{"compound": "CsMoI4", "space_group": "C2/m", "method": "r2SCAN+rVV10", "cell volume V (36 atoms) [Å³]": 1538}
{"compound": "trigonal Be3CdZn2Te6", "space_group": "P3m1, no. 156", "method": "PBEsol", "volume of the conventional unit cell [Å³]": 310.2, "number of formula units Z": 1}
{"compound": "tetragonal ThZn3Ga", "space_group": "I4mm, no. 107", "method": "r2SCAN", "cell volume V [Å³]": 185.7, "number of formula units Z": 2}
{"compound": "beta-Si3N4", "method": "GFN1-xTB (tight binding)", "unit cell volume [Å³]": 158.6, "number of atoms in the cell": 14, "volume per atom [Å³]": 11.33}
{"compound": "tetragonal LiIn2AsSe2", "space_group": "I-4m2, no. 119", "method": "r2SCAN", "conventional cell volume [Å³]": 324.1, "number of atoms in the cell": 12}
{"compound": "trigonal InSb2AlN4", "space_group": "P3m1, no. 156", "method": "optB88-vdW", "cell volume (8 atoms) [Å³]": 133.8}
{"compound": "B2 ScAg", "method": "LDA", "conventional cell volume (2 atoms) [Å³]": 37.19, "volume per atom [Å³]": 18.60}
{"compound": "cubic Li3Zn", "space_group": "Fm-3m, no. 225", "method": "PBEsol", "conventional cell volume [Å³]": 252.8, "number of formula units Z": 4, "volume per atom [Å³]": 15.80}
{"compound": "AlB2-type VB2", "space_group": "P6/mmm", "method": "PBEsol", "cell volume V (3 atoms) [Å³]": 22.99}
{"compound": "orthorhombic CaMg4Zn2", "space_group": "Cmmm, no. 65", "method": "r2SCAN", "conventional cell volume [Å³]": 313.2, "number of formula units Z": 2}
{"compound": "hexagonal NbAg2", "space_group": "P6/mmm, no. 191", "method": "r2SCAN-L", "cell volume (Z = 1) [Å³]": 52.28, "volume per atom [Å³]": 17.43}
{"compound": "orthorhombic LiMgIn", "space_group": "Pmma, no. 51", "method": "PBEsol", "unit cell volume [Å³]": 245.5, "number of formula units Z": 4}
{"compound": "TiAlN2", "space_group": "Pmma", "method": "MACE-MPA-0 (machine-learned potential)", "volume of the conventional unit cell [Å³]": 84.51, "number of atoms in the cell": 8, "volume per atom [Å³]": 10.56}
{"compound": "monoclinic K3LiNp2Te6", "space_group": "C2/m, no. 12", "method": "r2SCAN+rVV10", "volume of the unit cell [Å³]": 841.2, "number of atoms in the cell": 24}
{"compound": "BaSrV2O7", "space_group": "C2", "method": "vdW-DF2", "volume of the conventional unit cell (22 atoms) [Å³]": 405.2, "volume per atom [Å³]": 18.42}
{"compound": "Ga4NAs3", "space_group": "Cmmm", "method": "PBE", "volume of the unit cell [Å³]": 278.3, "number of formula units Z": 2, "volume per atom [Å³]": 17.40}
{"compound": "post-perovskite MgGeO3", "method": "PBEsol", "volume of the conventional unit cell [Å³]": 183.3, "number of formula units Z": 4, "volume per atom [Å³]": 9.163}
{"compound": "cubic CaMgSi", "space_group": "F-43m, no. 216", "method": "PBE", "unit cell volume [Å³]": 306.8, "number of atoms in the cell": 12}
{"compound": "trigonal Sc3Pt2", "space_group": "P-3m1, no. 164", "method": "r2SCAN", "cell volume V [Å³]": 101.9, "number of formula units Z": 1}
{"compound": "cubic NbWMo2", "space_group": "Fm-3m, no. 225", "method": "PBEsol", "volume of the unit cell [Å³]": 254.0, "number of formula units Z": 4}
{"compound": "rhombohedral Ge2S3H2", "space_group": "R-3, no. 148", "method": "r2SCAN+D3(BJ)", "unit-cell volume (hexagonal axes, 84 atoms) [Å³]": 1708}
{"compound": "KLaSn2O6", "space_group": "P4/mmm", "method": "WC", "cell volume V [Å³]": 137.5, "number of formula units Z": 1}
{"compound": "orthorhombic Ru2NiPtAl4", "space_group": "Cmmm, no. 65", "method": "SevenNet-l3i5 (machine-learned potential)", "unit cell volume (Z = 2) [Å³]": 214.8, "volume per atom [Å³]": 13.43}
{"compound": "tetragonal LaYV2O8", "space_group": "I-4m2, no. 119", "method": "SevenNet-0+D3(BJ) (machine-learned potential)", "volume of the conventional unit cell [Å³]": 346.9, "number of atoms in the cell": 24}